Q: What does r2SCAN+U give for SrAmTiO₄ [I4mm, #107]?
A: The volume of the conventional unit cell (14 atoms) is 189.3 Å³.

Q: What does r2SCAN meta-GGA give for RbNaMg₂F₆ [Amm2, #38]?
A: The volume of the conventional unit cell is 252.0 Å³, the number of formula units Z is 2 and the volume per atom is 12.60 Å³.

Task: estimate the r2SCAN meta-GGA result for KBaFe3Co3 [Amm2].
Answer: volume of the conventional unit cell 370.9 Å³ and number of atoms in the cell 16

Q: What does r2SCAN+U+rVV10 give for NaNpVCl₆ [P3̄1c, #163]?
A: The volume of the conventional unit cell (18 atoms) is 461.9 Å³.

Q: What does r2SCAN meta-GGA give for SrMgCd3 [I-4m2]?
A: The volume of the conventional unit cell (10 atoms) is 269.2 Å³.

Task: estimate the r2SCAN meta-GGA result for SrAg₅ [P6/mmm, #191].
Answer: volume of the conventional unit cell (6 atoms) 129.8 Å³

Task: estimate the GGA-PBEsol result for ZrTiVN₃ [P3m1, #156].
Answer: volume of the conventional unit cell 58.94 Å³, number of formula units Z 1 and volume per atom 9.822 Å³

Q: What does HSE06 hybrid DFT give for CuCd₂BSe₄ [I4̄, #82]?
A: The volume of the conventional unit cell (16 atoms) is 357.4 Å³.

Q: What does r2SCAN meta-GGA give for LiLaMn₂O₆ [R32, #155]?
A: The volume of the conventional unit cell (hexagonal axes, Z = 3) is 308.4 Å³ and the volume per atom is 10.28 Å³.

Q: What does r2SCAN meta-GGA give for ZrCoIn [P-62m]?
A: The volume of the conventional unit cell (9 atoms) is 159.6 Å³.

Task: estimate the GGA-PBEsol result for NaPtPS4 [I4/mcm].
Answer: volume of the conventional unit cell 647.1 Å³ and number of formula units Z 4

Q: What does r2SCAN+SOC give for Ta8CuRuRh2 [I4/mmm]?
A: The volume of the conventional unit cell is 396.4 Å³, the number of formula units Z is 2 and the volume per atom is 16.52 Å³.

Q: What does GGA-PBE give for InGa₂Sb₃ [Cm, #8]?
A: The volume of the conventional unit cell is 771.6 Å³ and the number of formula units Z is 4.

Q: What does DFT-LDA give for Ni₃Cu₃Sn₂ [Pm, #6]?
A: The volume of the conventional unit cell (Z = 1) is 101.4 Å³.

Q: What does r2SCAN+rVV10 give for VSbS4 [C2/m]?
A: The volume of the conventional unit cell is 253.4 Å³ and the number of atoms in the cell is 12.

Q: What does DFT-LDA give for fcc Ir?
A: The volume of the conventional unit cell is 54.98 Å³, the number of atoms in the cell is 4 and the volume per atom is 13.75 Å³.

Task: estimate the r2SCAN meta-GGA result for calciotantite (CaTa₄O₁₁).
Answer: volume of the conventional unit cell 411.8 Å³, number of atoms in the cell 32 and volume per atom 12.87 Å³

Q: What does r2SCAN+rVV10 give for K₂Mg₃Br₈ [C2/m, #12]?
A: The volume of the conventional unit cell is 801.3 Å³, the number of formula units Z is 2 and the volume per atom is 30.82 Å³.

Q: What does HSE12s give for Co8Pt [I4/mmm] (remark: doubtful: it relaxed to a cell whose proportions differ from the given one's by over 8%)?
A: The volume of the conventional unit cell is 235.0 Å³ and the number of atoms in the cell is 18.

Task: estimate the GGA-PBEsol result for LaIrGe₃ [I4mm, #107].
Answer: volume of the conventional unit cell 195.6 Å³ and number of atoms in the cell 10

Q: What does PET-OMat-S+D3(BJ) (machine-learned potential) give for CaMg3F8 [Immm]?
A: The volume of the conventional unit cell is 295.7 Å³, the number of formula units Z is 2 and the volume per atom is 12.32 Å³.

Task: estimate the HSE06 hybrid DFT result for Gd₂HgO₄ [C2/m, #12].
Answer: volume of the conventional unit cell (Z = 4) 435.4 Å³

Task: estimate the GGA-PBEsol result for RbSrSb [P4/nmm].
Answer: volume of the conventional unit cell 266.6 Å³ and number of atoms in the cell 6

Q: What does r2SCAN+rVV10 give for HgZn₃Te₄ [P4̄3m, #215]?
A: The volume of the conventional unit cell is 237.4 Å³ and the number of formula units Z is 1.